Computed values

Mg6NiPt5 (Cmmm, No. 65)
functional: r2SCAN
field gradient Vzz (Ni): 1.38 ×10²¹ V/m²
field gradient's asymmetry (Ni): 0.14
quadrupole coupling size (Ni): 5.41 MHz
highest NQR line (Ni): 2.72 MHz

Y4GeSbTe2 (P2/m, No. 10)
functional: r²SCAN+rVV10
field gradient Vzz (Ge): 0.93 ×10²¹ V/m²
field gradient's asymmetry (Ge): 0.04
quadrupole coupling size (Ge): 4.39 MHz
highest NQR line (Ge): 0.731 MHz
field gradient Vzz (Sb): 1.53 ×10²¹ V/m²
field gradient's asymmetry (Sb): 0.27

KCdZnF6 (P312, No. 149)
functional: r2SCAN
field gradient Vzz (Zn): 0.37 ×10²¹ V/m²
field gradient's asymmetry (Zn): 0.00
quadrupole coupling size (Zn): 1.10 MHz
highest NQR line (Zn): 0.331 MHz
field gradient Vzz (F): 11.5 ×10²¹ V/m²
field gradient's asymmetry (F): 0.56

CaCdMnF6 (P42nm, No. 102)
functional: r²SCAN+U
field gradient Vzz (Ca): 2.50 ×10²¹ V/m²
field gradient's asymmetry (Ca): 0.22
quadrupole coupling size (Ca): 2.46 MHz
highest NQR line (Ca): 0.525 MHz
field gradient Vzz (Cd): 5.51 ×10²¹ V/m²
field gradient's asymmetry (Cd): 0.13

Ta4Rh3Pd9 (P-6m2)
functional: r2SCAN
field gradient Vzz (Rh): -3.26 ×10²¹ V/m²
field gradient's asymmetry (Rh): 0.97

Ba3SrGe2 (Ibam, No. 72)
functional: r2SCAN
field gradient Vzz (Sr): 1.26 ×10²¹ V/m²
field gradient's asymmetry (Sr): 0.14
quadrupole coupling size (Sr): 9.31 MHz
highest NQR line (Sr): 1.55 MHz
field gradient Vzz (Ge): 1.12 ×10²¹ V/m²
field gradient's asymmetry (Ge): 0.66

Ca2Pd (Pnma, No. 62)
functional: r2SCAN
field gradient Vzz (Pd): -3.61 ×10²¹ V/m²
field gradient's asymmetry (Pd): 0.27
quadrupole coupling size (Pd): 57.6 MHz
highest NQR line (Pd): 17.0 MHz

Ba3Sb4O (P21/c, No. 14)
functional: r²SCAN+rVV10
field gradient Vzz (O): 0.75 ×10²¹ V/m²
field gradient's asymmetry (O): 0.13
quadrupole coupling size (O): 0.466 MHz
highest NQR line (O): 0.139 MHz

Pd8CuAs2 (Cm, No. 8)
functional: r2SCAN
field gradient Vzz (Cu): 1.41 ×10²¹ V/m²
field gradient's asymmetry (Cu): 0.25
quadrupole coupling size (Cu): 7.48 MHz
highest NQR line (Cu): 3.78 MHz
field gradient Vzz (As): -4.03 ×10²¹ V/m²
field gradient's asymmetry (As): 0.90

AgTi(SO4)2 (C2/m, No. 12)
functional: r²SCAN+U
field gradient Vzz (Ag): -6.48 ×10²¹ V/m²
field gradient's asymmetry (Ag): 0.60
field gradient Vzz (Ti): -9.07 ×10²¹ V/m²
field gradient's asymmetry (Ti): 0.13
quadrupole coupling size (Ti): 54.2 MHz
highest NQR line (Ti): 11.6 MHz

Sc4Rh2CuZn (R-3m, No. 166)
functional: r2SCAN
field gradient Vzz (Zn): -0.18 ×10²¹ V/m²
field gradient's asymmetry (Zn): 0.00
quadrupole coupling size (Zn): 0.534 MHz
highest NQR line (Zn): 0.160 MHz

AgGa2Te4 (P-42m)
functional: r²SCAN+rVV10
field gradient Vzz (Ag): -4.00 ×10²¹ V/m²
field gradient's asymmetry (Ag): 0.00
field gradient Vzz (Ga): 1.33 ×10²¹ V/m²
field gradient's asymmetry (Ga): 0.37
quadrupole coupling size (Ga): 5.52 MHz
highest NQR line (Ga): 2.82 MHz

AgSnIrS3 (Cmcm, No. 63)
functional: r2SCAN
field gradient Vzz (Ag): 10.6 ×10²¹ V/m²
field gradient's asymmetry (Ag): 0.94
field gradient Vzz (Sn): -22.3 ×10²¹ V/m²
field gradient's asymmetry (Sn): 0.14

MoMn2B4 (Immm)
functional: r2SCAN
field gradient Vzz (Mo): 4.24 ×10²¹ V/m²
field gradient's asymmetry (Mo): 0.02
quadrupole coupling size (Mo): 2.26 MHz
highest NQR line (Mo): 0.677 MHz
field gradient Vzz (Mn): -1.75 ×10²¹ V/m²
field gradient's asymmetry (Mn): 0.23

CaLaRh2Ga4 (Amm2, No. 38)
functional: r2SCAN
field gradient Vzz (Ca): -3.36 ×10²¹ V/m²
field gradient's asymmetry (Ca): 0.94
quadrupole coupling size (Ca): 3.32 MHz
highest NQR line (Ca): 0.644 MHz
field gradient Vzz (La): 6.08 ×10²¹ V/m²
field gradient's asymmetry (La): 0.41

Sr5Ga5Bi (P-6m2)
functional: r2SCAN
field gradient Vzz (Bi): -6.88 ×10²¹ V/m²
field gradient's asymmetry (Bi): 0.00
quadrupole coupling size (Bi): 70.2 MHz
highest NQR line (Bi): 11.7 MHz

Hf6FeP2 (P-62m, No. 189)
functional: r2SCAN
field gradient Vzz (Fe): 5.62 ×10²¹ V/m²
field gradient's asymmetry (Fe): 0.45
field gradient Vzz (P): -1.05 ×10²¹ V/m²
field gradient's asymmetry (P): 0.09

SrRuIrGe2 (I-4m2)
functional: r2SCAN
field gradient Vzz (Sr): -7.46 ×10²¹ V/m²
field gradient's asymmetry (Sr): 0.00
quadrupole coupling size (Sr): 55.0 MHz
highest NQR line (Sr): 9.17 MHz
field gradient's asymmetry (Ru): 0.00

TiMo2Se2S4 (P3m1, No. 156)
functional: r²SCAN+rVV10
field gradient Vzz (Ti): -5.45 ×10²¹ V/m²
field gradient's asymmetry (Ti): 0.00
quadrupole coupling size (Ti): 32.6 MHz
highest NQR line (Ti): 6.98 MHz

YbPb (P4/mmm, No. 123)
functional: r2SCAN
field gradient Vzz (Pb): -46.3 ×10²¹ V/m²
field gradient's asymmetry (Pb): 0.00

Ca2RhCuIn (Imm2)
functional: r2SCAN
field gradient Vzz (Cu): 5.59 ×10²¹ V/m²
field gradient's asymmetry (Cu): 0.92
quadrupole coupling size (Cu): 29.7 MHz
highest NQR line (Cu): 16.8 MHz
field gradient Vzz (In): 16.1 ×10²¹ V/m²
field gradient's asymmetry (In): 0.39

LaCrSi (Pnma)
functional: r2SCAN
field gradient Vzz (La): 9.40 ×10²¹ V/m²
field gradient's asymmetry (La): 0.31
quadrupole coupling size (La): 46.8 MHz
highest NQR line (La): 9.94 MHz
field gradient Vzz (Cr): 0.90 ×10²¹ V/m²
field gradient's asymmetry (Cr): 0.82

BS (P-3m1)
functional: r²SCAN+rVV10
field gradient Vzz (B): -1.93 ×10²¹ V/m²
field gradient's asymmetry (B): 0.00
quadrupole coupling size (B): 1.90 MHz
highest NQR line (B): 0.949 MHz
field gradient Vzz (S): -11.6 ×10²¹ V/m²
field gradient's asymmetry (S): 0.00

K2VO(P2O7) (P4bm)
functional: r²SCAN+U
field gradient Vzz (K): -1.91 ×10²¹ V/m²
field gradient's asymmetry (K): 0.10
quadrupole coupling size (K): 2.79 MHz
highest NQR line (K): 1.40 MHz
field gradient Vzz (V): 8.99 ×10²¹ V/m²
field gradient's asymmetry (V): 0.00